Simulation summary

Compound & Method & Remark & Result \\
\hline
an amorphous solid of 62.5% Si3N4, 37.5% AlN by moles & r2SCAN+rVV10 & a learned potential made the glass & constant-volume specific heat (harmonic approximation, 100 K) 0.156 J/g·K; constant-volume specific heat (harmonic approximation, 150 K) 0.308 J/g·K; constant-volume specific heat (harmonic approximation, 200 K) 0.453 J/g·K; constant-volume specific heat (harmonic approximation, 250 K) 0.581 J/g·K; constant-volume specific heat (harmonic approximation, 300 K) 0.690 J/g·K; constant-volume specific heat (harmonic approximation, 400 K) 0.852 J/g·K \\
non-crystalline (SnO$_2$)$_{0.833}$(SiO$_2$)$_{0.125}$(Al$_2$O$_3$)$_{0.042}$ & r2SCAN+rVV10 & a learned potential made the glass & constant-volume specific heat (harmonic approximation, 100 K) 0.160 J/g·K; constant-volume specific heat (harmonic approximation, 150 K) 0.245 J/g·K; constant-volume specific heat (harmonic approximation, 200 K) 0.313 J/g·K; constant-volume specific heat (harmonic approximation, 250 K) 0.365 J/g·K; constant-volume specific heat (harmonic approximation, 300 K) 0.405 J/g·K; constant-volume specific heat (harmonic approximation, 400 K) 0.458 J/g·K \\
amorphous Zn46Ge29Sn25 oxide & r2SCAN+rVV10 & a learned potential made the glass & constant-volume specific heat (harmonic approximation, 100 K) 0.201 J/g·K; constant-volume specific heat (harmonic approximation, 150 K) 0.291 J/g·K; constant-volume specific heat (harmonic approximation, 200 K) 0.361 J/g·K; constant-volume specific heat (harmonic approximation, 250 K) 0.414 J/g·K; constant-volume specific heat (harmonic approximation, 300 K) 0.453 J/g·K; constant-volume specific heat (harmonic approximation, 400 K) 0.505 J/g·K \\
a-Fe$_{63}$Co$_{19}$B$_{18}$ (at.%) & r²SCAN & a learned potential made the glass & constant-volume specific heat (harmonic approximation, 100 K) 0.232 J/g·K; constant-volume specific heat (harmonic approximation, 150 K) 0.331 J/g·K; constant-volume specific heat (harmonic approximation, 200 K) 0.390 J/g·K; constant-volume specific heat (harmonic approximation, 250 K) 0.426 J/g·K; constant-volume specific heat (harmonic approximation, 300 K) 0.450 J/g·K; constant-volume specific heat (harmonic approximation, 400 K) 0.476 J/g·K \\
amorphous Ta47Bi19Hf18Ti16 oxide & r2SCAN+rVV10 & a learned potential made the glass & constant-volume specific heat (harmonic approximation, 500 K) 0.350 J/g·K; constant-volume specific heat (harmonic approximation, 600 K) 0.362 J/g·K \\
non-crystalline Ge$_{32.5}$As$_{10}$Se$_{57.5}$ (at.%) & r2SCAN+rVV10 & a learned potential made the glass & constant-volume specific heat (harmonic approximation, 500 K) 0.319 J/g·K; constant-volume specific heat (harmonic approximation, 600 K) 0.321 J/g·K \\
non-crystalline (HfO$_2$)$_{0.89}$(BaO)$_{0.11}$ & r2SCAN+rVV10 & a learned potential made the glass & constant-volume specific heat (harmonic approximation, 100 K) 0.120 J/g·K; constant-volume specific heat (harmonic approximation, 150 K) 0.174 J/g·K; constant-volume specific heat (harmonic approximation, 200 K) 0.217 J/g·K; constant-volume specific heat (harmonic approximation, 250 K) 0.248 J/g·K; constant-volume specific heat (harmonic approximation, 300 K) 0.271 J/g·K; constant-volume specific heat (harmonic approximation, 400 K) 0.301 J/g·K \\
non-crystalline (Ta$_2$O$_5$)$_{0.382}$(BaO)$_{0.279}$(TiO$_2$)$_{0.25}$(Nb$_2$O$_5$)$_{0.088}$ & r2SCAN+rVV10 & a learned potential made the glass & constant-volume specific heat (harmonic approximation, 100 K) 0.153 J/g·K; constant-volume specific heat (harmonic approximation, 150 K) 0.219 J/g·K; constant-volume specific heat (harmonic approximation, 200 K) 0.270 J/g·K; constant-volume specific heat (harmonic approximation, 250 K) 0.309 J/g·K; constant-volume specific heat (harmonic approximation, 300 K) 0.338 J/g·K; constant-volume specific heat (harmonic approximation, 400 K) 0.377 J/g·K \\
non-crystalline (SnO$_2$)$_{0.545}$(In$_2$O$_3$)$_{0.212}$(ZrO$_2$)$_{0.17}$(GeO$_2$)$_{0.073}$ & r2SCAN+rVV10 & a learned potential made the glass & constant-volume specific heat (harmonic approximation, 500 K) 0.451 J/g·K; constant-volume specific heat (harmonic approximation, 600 K) 0.466 J/g·K \\
non-crystalline (HfO$_2$)$_{0.431}$(Al$_2$O$_3$)$_{0.198}$(SiO$_2$)$_{0.371}$ & r2SCAN+rVV10 & a learned potential made the glass & constant-volume specific heat (harmonic approximation, 100 K) 0.158 J/g·K; constant-volume specific heat (harmonic approximation, 150 K) 0.246 J/g·K; constant-volume specific heat (harmonic approximation, 200 K) 0.319 J/g·K; constant-volume specific heat (harmonic approximation, 250 K) 0.378 J/g·K; constant-volume specific heat (harmonic approximation, 300 K) 0.425 J/g·K; constant-volume specific heat (harmonic approximation, 400 K) 0.490 J/g·K \\
amorphous GaInSnOx (Ga:In:Sn = 48:28:24) & r2SCAN+rVV10 & a learned potential made the glass & constant-volume specific heat (harmonic approximation, 100 K) 0.173 J/g·K; constant-volume specific heat (harmonic approximation, 150 K) 0.259 J/g·K; constant-volume specific heat (harmonic approximation, 200 K) 0.325 J/g·K; constant-volume specific heat (harmonic approximation, 250 K) 0.376 J/g·K; constant-volume specific heat (harmonic approximation, 300 K) 0.412 J/g·K; constant-volume specific heat (harmonic approximation, 400 K) 0.460 J/g·K \\
amorphous C84Si9O7 at 2.307 g/cm³ & r2SCAN+rVV10 & a learned potential made the glass & constant-volume specific heat (harmonic approximation, 500 K) 1.19 J/g·K; constant-volume specific heat (harmonic approximation, 600 K) 1.33 J/g·K \\